We ran r2SCAN meta-GGA on V₂CrPt₈ (space group C2/m) and found that its net magnetic moment is 0.00 μB/formula unit.